ScRu2 in P63/mmc; DFT-r2SCAN; isochoric heat capacity (50 K): 20.4 J/(mol K); isochoric heat capacity (100 K): 48.0 J/(mol K); isochoric heat capacity (200 K): 66.0 J/(mol K); isochoric heat capacity (298 K): 70.5 J/(mol K); isochoric heat capacity (600 K): 73.8 J/(mol K); isochoric heat capacity (1000 K): 74.4 J/(mol K)
orthorhombic barium lanthanum manganese selenide (Ba$_2$LaMnSe$_5$) in Cmc2$_1$; r2SCAN+rVV10; isochoric heat capacity (50 K): 108.9 J/(mol K); isochoric heat capacity (100 K): 177.3 J/(mol K); isochoric heat capacity (200 K): 210.6 J/(mol K); isochoric heat capacity (298 K): 217.8 J/(mol K); isochoric heat capacity (600 K): 223.2 J/(mol K); isochoric heat capacity (1000 K): 224.1 J/(mol K)
monoclinic As$_2$S$_5$ in C2/c; r2SCAN+rVV10; isochoric heat capacity (50 K): 54.6 J/(mol K); isochoric heat capacity (100 K): 97.3 J/(mol K); isochoric heat capacity (200 K): 140.0 J/(mol K); isochoric heat capacity (298 K): 156.8 J/(mol K); isochoric heat capacity (600 K): 169.4 J/(mol K); isochoric heat capacity (1000 K): 172.9 J/(mol K)
double perovskite LiNd$_2$O$_6$Os; DFT-r2SCAN; isochoric heat capacity (50 K): 34 J/(mol K); isochoric heat capacity (100 K): 83 J/(mol K); isochoric heat capacity (200 K): 158 J/(mol K); isochoric heat capacity (298 K): 196 J/(mol K); isochoric heat capacity (600 K): 234 J/(mol K); isochoric heat capacity (1000 K): 243 J/(mol K)